| Formula | Space group | Functional | Remark | Net magnetic moment [μB/formula unit] |
|---|---|---|---|---|
| Cs6HgP2Te | R-3m | PBE | - | 0.00 |
| K2SnO2 | P-1 | r2SCAN+rVV10 | - | 0.00 |
| HfTi2Rh | Immm | r2SCAN | - | 0.00 |
| Sc2BC2 | I4/mmm | r2SCAN+rVV10 | - | 0.00 |
| LiAc2AgO4 | P4/mmm | r2SCAN | - | 0.00 |
| ZnMn3Te4 | I-42m | r2SCAN+rVV10 | - | 0.00 |
| LaCoSb2 | P4/nmm | PBEsol+SOC | other calculations of this phase find no net moment | 0.92 |
| Ba2HfFeO6 | Fm-3m | PBEsol | other calculations of this phase find no net moment | 2.0 |
| Cu3Au-type Mn3Sb | - | r2SCAN | - | 3.17 |
| WSe2 | P-6m2 | HSE06+D3 | - | 0.00 |
| BaSm2O4 | Pnma | r2SCAN | 4f moments left out | 0.00 |
| TlFe(BO3)2 | R-3 | r2SCAN+U | - | 0.00 |